First-principles data

Ca12Pd6Bi in Im-3 / r2SCAN / density: 4.04 g/cm³